Calculated properties

Rh2HfGe (Cmcm, orthorhombic) | r2SCAN meta-GGA | E above hull 48 meV per atom | cohesive energy 6.14 eV atom⁻¹ | total density of states (TDOS) at E_F 0.50 per eV per atom | bare electronic specific heat coefficient γ 4.76 mJ/(mol K²) | theoretical density 12.01 g/cc | DFT+SOC formation energy -0.861 eV atom⁻¹